formula & symmetry & case & theory & remark & result \\
\hline
LaMg$_{2}$ (111) (Fd-3m)/Ca$_{2}$Pt$_{3}$O$_{8}$ (0001) (R-3m) & - & - & r2SCAN+rVV10 with HSE06 band edges & this method failed a lab check: a barrier's change between two metals on one substrate & φ$_{Bn}$ 1.49 eV; φ$_{Bp}$ 1.47 eV \\
Sb$_{2}$O$_{6}$S & P2$_{1}$2$_{1}$2, no. 18 & positive charge carriers (holes) & HSE06 + spin-orbit coupling & - & Seebeck coefficient (1e+18 cm⁻³ doping, 300 K) 694 uV/K; Seebeck coefficient (1e+19 cm⁻³ doping, 300 K) 496 uV/K; Seebeck coefficient (1e+20 cm⁻³ doping, 300 K) 302 uV/K; Seebeck coefficient (1e+21 cm⁻³ doping, 300 K) 119 uV/K \\
K3MoF7 & Cm & - & r2SCAN+U & - & mean combined spin moment of each Mo atom and the polarization it induces 2 Bohr magnetons \\
DyPbTlCl$_{6}$ & P-31c, no. 163 & - & r2SCAN+rVV10 shifted to the HSE06 gap & 4f levels left out & direct absorption onset at α = 1 μm⁻¹ 5.03 eV; theoretical excess of the optical onset over the energy gap 0.04 eV; direct absorption onset at α = 10 μm⁻¹ 5.47 eV; direct absorption coefficient at 589 nm 0.00 per μm; photovoltaic efficiency limit of a 0.5 μm film from direct optical transitions 0.0 % \\
Ga$_{7}$ScN$_{8}$ & Cm, no. 8 & at 600 K & r2SCAN meta-GGA & - & heat-carrier mean free path (median) 120 nm; median speed of heat-carrying phonons 3.7 km s⁻¹; median relaxation time τ of the heat carriers 27 ps \\
HfSiO$_{4}$ with a Sc$_{3}$Tl overlayer & - & - & r2SCAN with HSE06 band edges & a learned potential made the glass; doubtful & φ$_{Bp}$ 5.154 eV \\
In$_{2}$Cu$_{2}$SeS$_{3}$ & C2, no. 5 & In-site Sn ($\mathrm{Sn_{In}}$), in the growth that favours it most & r2SCAN with HSE06 band edges & - & formation energy ΔE$_{f}$ with the Fermi level at the center of the bandgap 0.31 eV \\
CoRh4Zn2Ge & P4/mmm & - & r2SCAN + spin-orbit coupling & - & total spin magnetisation (μ₀M_spin) 0.38 T \\
NZP-type CaZr$_{4}$P$_{6}$O$_{24}$ & - & positive charge carriers (holes) & HSE06 + spin-orbit coupling & The holes are so heavy that they may hop rather than move in bands, which the calculation assumes & Seebeck coefficient (1e+18 cm⁻³ doping, 300 K) 668 uV/K; Seebeck coefficient (1e+19 cm⁻³ doping, 300 K) 469 uV/K; Seebeck coefficient (1e+20 cm⁻³ doping, 300 K) 273 uV/K; Seebeck coefficient (1e+21 cm⁻³ doping, 300 K) 99 uV/K \\
Tl$_{2}$KCsTe$_{2}$ & P-3m1, no. 164 & - & r2SCAN shifted to the HSE06 gap + spin-orbit coupling & - & theoretical excess of the optical onset over the energy gap 0.44 eV; direct absorption onset at α = 10 μm⁻¹ 2.01 eV; direct absorption coefficient at 589 nm 16 per μm; photovoltaic efficiency limit of a 0.5 μm film from direct optical transitions 19.1 % \\
Ir$_{2}$AlBa$_{4}$O$_{10}$ & Cmc2$_{1}$, no. 36 & - & r2SCAN shifted to the HSE06 gap & - & static index of refraction (electronic only) 2.74; high-frequency dielectric constant 7.49; refractive index at 589 nm 1.87; optical birefringence (λ → ∞) 0.479; optical anisotropy Δn (589 nm) 1.055; direct absorption onset at α = 1 μm⁻¹ 1.19 eV \\
TlZnCsF$_{4}$ & I4mm, no. 107 & +3% uniaxial strain along [001] & DFT (PBEsol) & - & softest optical mode frequency at q = 0 (negative if unstable) 31.29 1/cm; mean high-frequency relative permittivity 2.925; long-wavelength index of refraction (isotropic average) 1.710; birefringence Δn (n$_{e}$ − n$_{o}$) -0.056 \\